Computed values

rhombohedral AgCu₄CoSn₂ (R3m) was studied in PBE, where its cell volume (hexagonal axes, Z = 3) equals 365.0 Å³.

Within HSE06, rhombohedral Sc₂NO (R3̄m) is found to have a cell volume (hexagonal axes, Z = 3) of 133.1 Å³.

K2AgBr3 (P-3m1) was studied in PET-MAD-S 1.6 (machine-learned potential), where its cell volume equals 187.6 Å³, its number of formula units Z equals 1 and its volume per atom equals 31.26 Å³.

rhombohedral SrFe₄V₂O₁₂ (R3̄) was studied in r2SCAN+U, where its cell volume (hexagonal axes) equals 658.4 Å³ and its number of formula units Z equals 3.

trigonal Ga₅AlP₆ (P31m) was studied in PBEsol, where its cell volume (Z = 1) equals 242.0 Å³.

Within r2SCAN, rhombohedral Ga₂Al₂B₃As₇ (R3m) is found to have a cell volume (hexagonal axes, 42 atoms) of 791.8 Å³.

triclinic C₁₂H₁₂Cl₂N₂O₃ (P1̄) was studied in r2SCAN+rVV10, where its cell volume equals 626.2 Å³ and its number of atoms in the cell equals 62.

Within LDA, tetragonal TiAuSi₂ (P4/mmm) is found to have a cell volume of 57.93 Å³ and a number of atoms in the cell of 4.